DFT results

The (310) facet of orthorhombic CdZn2F6 (space group Pbcn) was studied in r2SCAN meta-GGA, where its surface energy per unit area equals 0.63 J/m².